[HSE12s] scandium tantalum vanadium oxide Sc₆TaVO₂ in Fm3̄m, #225: conventional cell volume = 701.7 Å³, number of atoms in the cell = 40, volume per atom = 17.54 Å³